[PET-MAD-S 1.6 (machine-learned potential)] NbZn2 (Fd-3m, #227): lowest Γ-point phonon frequency excluding acoustic modes (imaginary reported as negative) = 101.0 cm⁻¹